Ti2NbAl5 [I4/mmm] by r2SCAN → unit cell volume (Z = 2) 253.9 Å³
HfVSe4 [P-3m1] by PBE+D3(BJ) → unit cell volume (12 atoms) 258.3 Å³
Rb3Co2H9 [P63/mmc] by r2SCAN → unit cell volume 416.6 Å³, number of atoms in the cell 28
Fe2Al3 [I4/mmm] by OFR2 → unit cell volume (10 atoms) 120.5 Å³, volume per atom 12.05 Å³
beta-cristobalite SiO2 [I-42d] by PBEsol → unit cell volume 181.5 Å³, number of formula units Z 4
alpha-titanium [P63/mmc] by r2SCAN → unit cell volume 34.60 Å³, number of atoms in the cell 2
stannous sulfate [Pnma] by r2SCAN → unit cell volume 357.4 Å³, number of atoms in the cell 24, volume per atom 14.89 Å³
Er2Co17B3 [R-3m] by PBE → unit cell volume (hexagonal axes) 778.1 Å³, number of atoms in the cell 66
AgAuSn2 [P-3m1] by PBE → unit cell volume 95.80 Å³, number of formula units Z 1, volume per atom 23.95 Å³
La4PSe2S [I4/mmm] by HSE06 → unit cell volume (Z = 2) 435.1 Å³
R-phase Mg23Al30 by r2SCAN → unit cell volume (hexagonal axes, Z = 3) 2997 Å³
In4GeSb2S [I-42m] by HSE06 → unit cell volume (16 atoms) 502.5 Å³
mohite (dicopper tin trisulfide) by r2SCAN → unit cell volume (24 atoms) 479.2 Å³, volume per atom 19.97 Å³
ScNbSe4 [P-3m1] by r2SCAN+rVV10 → unit cell volume (6 atoms) 147.4 Å³, volume per atom 24.57 Å³
TiNb2Pt [Ama2] by mBEEF → unit cell volume (Z = 4) 262.4 Å³, volume per atom 16.40 Å³
Zr3RhIr2Al3 [P-62m] by r2SCAN → unit cell volume 155.3 Å³, number of atoms in the cell 9
MgMnAlO4 [Imma] by PBE+U → unit cell volume 292.6 Å³, number of formula units Z 4
CdMgZn2Te4 [Pm] by PET-OMAD-S (machine-learned potential) → unit cell volume (8 atoms) 246.6 Å³, volume per atom 30.82 Å³
KLi6TaO6 [R-3m] by HSE06 → unit cell volume (hexagonal axes) 417.5 Å³, number of atoms in the cell 42, volume per atom 9.940 Å³
Ge4SSe2Te [P2/m] by LDA → unit cell volume 173.1 Å³, number of formula units Z 1, volume per atom 21.64 Å³
Ta3In [Cmmm] by PBEsol → unit cell volume (8 atoms) 147.6 Å³
MoSn2 [I4/mcm] by HSE06 → unit cell volume (Z = 4) 245.4 Å³
Al2LaCu [F-43m] by MACE-MPA-0 (machine-learned potential) → unit cell volume 315.3 Å³, number of formula units Z 4
Al2PSb [Pmc21] by WC → unit cell volume (8 atoms) 195.3 Å³